DFT results

[HSE06+SOC] Rb₂SiAs₂ (space group No. 72), p-type transport: Seebeck coefficient at 900 K (doping 1e+18 per cm³) = 669 μV/K, Seebeck coefficient at 900 K (doping 1e+19 per cm³) = 471 μV/K, Seebeck coefficient at 900 K (doping 1e+20 per cm³) = 277 μV/K, Seebeck coefficient at 900 K (doping 1e+21 per cm³) = 102 μV/K
[r2SCAN+SOC] SrV₂O₆ (space group No. 21), p-type transport (remark: The holes are so heavy that they may hop rather than move in bands, which the calculation assumes): Seebeck coefficient at 900 K (doping 1e+18 per cm³) = 835 μV/K, Seebeck coefficient at 900 K (doping 1e+19 per cm³) = 637 μV/K, Seebeck coefficient at 900 K (doping 1e+20 per cm³) = 439 μV/K, Seebeck coefficient at 900 K (doping 1e+21 per cm³) = 242 μV/K